First-principles data

With r²SCAN, we obtain for MgRuZn<sub>3</sub> (P2/m) an E_above_hull of 117 meV atom⁻¹, a cohesive energy of 2.58 eV/atom, a density of states at the Fermi level of 0.41 per eV per atom, a band value of the electronic specific heat coefficient of 4.85 mJ/(mol K²) and a D<sub>calc</sub> of 7.35 g/cc.
With r²SCAN, we obtain for MgV5Ru6 (Immm) an E_above_hull of 19 meV atom⁻¹, a cohesive energy of 5.56 eV/atom, a density of states at the Fermi level of 0.78 per eV per atom, a band value of the electronic specific heat coefficient of 22.0 mJ/(mol K²) and a D<sub>calc</sub> of 9.09 g/cc.
Calculations on MgTaN<sub>2</sub> (I4<sub>1</sub>/amd) with r²SCAN yield an E_above_hull of 72 meV atom⁻¹, a cohesive energy of 6.10 eV/atom, a density of states at the Fermi level of 0.20 per eV per atom, a band value of the electronic specific heat coefficient of 1.92 mJ/(mol K²), a D<sub>calc</sub> of 9.53 g/cc and a formation energy E<sub>f</sub> calculated with spin–orbit coupling (SOC) of -1.287 eV/atom.
With r²SCAN, we obtain for SrAg<sub>2</sub>VS<sub>4</sub> (I222) an E_above_hull of 50 meV atom⁻¹, a cohesive energy of 4.02 eV/atom, a density of states at the Fermi level of 0.31 per eV per atom, a band value of the electronic specific heat coefficient of 5.92 mJ/(mol K²) and a D<sub>calc</sub> of 4.52 g/cc.
Calculations on Hf<sub>2</sub>CuGe<sub>2</sub> (C2/m) with r²SCAN yield an E_above_hull of 21 meV atom⁻¹, a cohesive energy of 5.46 eV/atom, a density of states at the Fermi level of 0.37 per eV per atom, a band value of the electronic specific heat coefficient of 4.40 mJ/(mol K²), a D<sub>calc</sub> of 11.25 g/cc and a formation energy E<sub>f</sub> calculated with spin–orbit coupling (SOC) of -0.585 eV/atom.
Calculations on LaPdPb (P-62m) with r²SCAN yield an E_above_hull of 0.0 meV atom⁻¹, a cohesive energy of 4.48 eV/atom, a density of states at the Fermi level of 0.31 per eV per atom, a band value of the electronic specific heat coefficient of 2.19 mJ/(mol K²), a D<sub>calc</sub> of 10.01 g/cc and a formation energy E<sub>f</sub> calculated with spin–orbit coupling (SOC) of -0.864 eV/atom.
Calculations on La<sub>2</sub>Cu<sub>3</sub>Zn<sub>4</sub>Al (P-4m2) with r²SCAN yield an E_above_hull of 70 meV atom⁻¹, a cohesive energy of 3.19 eV/atom, a density of states at the Fermi level of 0.71 per eV per atom, a band value of the electronic specific heat coefficient of 16.7 mJ/(mol K²) and a D<sub>calc</sub> of 6.76 g/cc.
With r²SCAN, we obtain for La<sub>2</sub>Ni<sub>4</sub>Ga<sub>5</sub> (Fmmm) an E_above_hull of 55 meV atom⁻¹, a cohesive energy of 4.24 eV/atom, a density of states at the Fermi level of 0.43 per eV per atom, a band value of the electronic specific heat coefficient of 11.1 mJ/(mol K²) and a D<sub>calc</sub> of 7.58 g/cc.
Calculations on TiWCr (I4mm) with r²SCAN yield an E_above_hull of 122 meV atom⁻¹, a cohesive energy of 5.29 eV/atom, a density of states at the Fermi level of 0.96 per eV per atom, a band value of the electronic specific heat coefficient of 6.81 mJ/(mol K²), a D<sub>calc</sub> of 10.84 g/cc and a formation energy E<sub>f</sub> calculated with spin–orbit coupling (SOC) of 0.094 eV/atom.
Calculations on Yb<sub>5</sub>Pd<sub>2</sub> (C2/c) with r²SCAN yield an E_above_hull of 0.0 meV atom⁻¹, a cohesive energy of 3.20 eV/atom, a density of states at the Fermi level of 0.84 per eV per atom, a band value of the electronic specific heat coefficient of 13.86 mJ/(mol K²), a D<sub>calc</sub> of 9.37 g/cc and a formation energy E<sub>f</sub> calculated with spin–orbit coupling (SOC) of -0.594 eV/atom.
Calculations on Gd<sub>3</sub>Rh<sub>2</sub>Cd<sub>3</sub> (P-62m) with r²SCAN yield an E_above_hull of 1 meV atom⁻¹, a cohesive energy of 3.83 eV/atom, a density of states at the Fermi level of 0.51 per eV per atom, a band value of the electronic specific heat coefficient of 9.52 mJ/(mol K²) and a D<sub>calc</sub> of 9.21 g/cc.
With r²SCAN, we obtain for Zr<sub>4</sub>Fe<sub>3</sub>Ru (P4/mmm) an E_above_hull of 88 meV atom⁻¹, a cohesive energy of 5.59 eV/atom, a density of states at the Fermi level of 0.31 per eV per atom, a band value of the electronic specific heat coefficient of 5.92 mJ/(mol K²) and a D<sub>calc</sub> of 7.98 g/cc.
Calculations on Ca<sub>4</sub>Ni<sub>4</sub>Ge<sub>3</sub> (Cmcm) with r²SCAN yield an E_above_hull of 0.0 meV atom⁻¹, a cohesive energy of 4.04 eV/atom, a density of states at the Fermi level of 0.42 per eV per atom, a band value of the electronic specific heat coefficient of 10.9 mJ/(mol K²) and a D<sub>calc</sub> of 4.82 g/cc.
Calculations on Pd3In2As (Cmcm) with r²SCAN yield an E_above_hull of 34 meV atom⁻¹, a cohesive energy of 3.82 eV/atom, a density of states at the Fermi level of 0.48 per eV per atom, a band value of the electronic specific heat coefficient of 6.78 mJ/(mol K²) and a D<sub>calc</sub> of 9.17 g/cc.
Calculations on Y<sub>2</sub>Ni<sub>2</sub>Pt<sub>5</sub>Al (P4/mbm) with r²SCAN yield an E_above_hull of 47 meV atom⁻¹, a cohesive energy of 5.88 eV/atom, a density of states at the Fermi level of 0.58 per eV per atom, a band value of the electronic specific heat coefficient of 13.7 mJ/(mol K²), a D<sub>calc</sub> of 13.23 g/cc and a formation energy E<sub>f</sub> calculated with spin–orbit coupling (SOC) of -0.903 eV/atom.
With r²SCAN, we obtain for HfZrTiPd<sub>4</sub>P<sub>4</sub> (Pm) an E_above_hull of 21 meV atom⁻¹, a cohesive energy of 5.24 eV/atom, a density of states at the Fermi level of 0.12 per eV per atom, a band value of the electronic specific heat coefficient of 3.0 mJ/(mol K²), a D<sub>calc</sub> of 8.08 g/cc and a formation energy E<sub>f</sub> calculated with spin–orbit coupling (SOC) of -0.989 eV/atom.
Calculations on Cs<sub>2</sub>CuBrCl<sub>3</sub> (I4mm) with r²SCAN+rVV10 yield an E_above_hull of 25 meV atom⁻¹, a cohesive energy of 3.21 eV/atom, a density of states at the Fermi level of 0.12 per eV per atom, a band value of the electronic specific heat coefficient of 1.96 mJ/(mol K²) and a D<sub>calc</sub> of 4.01 g/cc.
Calculations on LaYCu<sub>2</sub>GeSi (P3m1) with r²SCAN yield an E_above_hull of 7 meV atom⁻¹, a cohesive energy of 4.80 eV/atom, a density of states at the Fermi level of 0.27 per eV per atom, a band value of the electronic specific heat coefficient of 3.78 mJ/(mol K²) and a D<sub>calc</sub> of 6.23 g/cc.
With r²SCAN, we obtain for TiNbZnSn (Pmmm) an E_above_hull of 77 meV atom⁻¹, a cohesive energy of 4.20 eV/atom, a density of states at the Fermi level of 0.48 per eV per atom, a band value of the electronic specific heat coefficient of 4.52 mJ/(mol K²), a D<sub>calc</sub> of 7.79 g/cc and a formation energy E<sub>f</sub> calculated with spin–orbit coupling (SOC) of -0.235 eV/atom.
Calculations on Pt<sub>3</sub>AlB (R-3c) with r²SCAN yield an E_above_hull of 6 meV atom⁻¹, a cohesive energy of 5.99 eV/atom, a density of states at the Fermi level of 0.14 per eV per atom, a band value of the electronic specific heat coefficient of 1.70 mJ/(mol K²), a D<sub>calc</sub> of 15.18 g/cc and a formation energy E<sub>f</sub> calculated with spin–orbit coupling (SOC) of -0.585 eV/atom.
With r²SCAN, we obtain for SrPt<sub>2</sub>Sn<sub>2</sub> (P4/nmm) an E_above_hull of 11 meV atom⁻¹, a cohesive energy of 4.79 eV/atom, a density of states at the Fermi level of 0.41 per eV per atom, a band value of the electronic specific heat coefficient of 4.90 mJ/(mol K²), a D<sub>calc</sub> of 10.25 g/cc and a formation energy E<sub>f</sub> calculated with spin–orbit coupling (SOC) of -0.820 eV/atom.
Calculations on iridium monoboride (IrB) (P4/nmm) with r²SCAN yield an E_above_hull of 44 meV atom⁻¹, a cohesive energy of 6.87 eV/atom, a density of states at the Fermi level of 0.29 per eV per atom, a band value of the electronic specific heat coefficient of 1.36 mJ/(mol K²), a D<sub>calc</sub> of 15.78 g/cc and a formation energy E<sub>f</sub> calculated with spin–orbit coupling (SOC) of -0.212 eV/atom.
With r²SCAN, we obtain for ScMgPt<sub>6</sub> (P4/mmm) an E_above_hull of 0.0 meV atom⁻¹, a cohesive energy of 5.85 eV/atom, a density of states at the Fermi level of 0.82 per eV per atom, a band value of the electronic specific heat coefficient of 15.52 mJ/(mol K²), a D<sub>calc</sub> of 16.67 g/cc and a formation energy E<sub>f</sub> calculated with spin–orbit coupling (SOC) of -0.846 eV/atom.
Calculations on Fe<sub>2</sub>CrGe (I4/mmm) with r²SCAN yield an E_above_hull of 111 meV atom⁻¹, a cohesive energy of 4.12 eV/atom, a density of states at the Fermi level of 0.75 per eV per atom, a band value of the electronic specific heat coefficient of 7.04 mJ/(mol K²) and a D<sub>calc</sub> of 7.65 g/cc.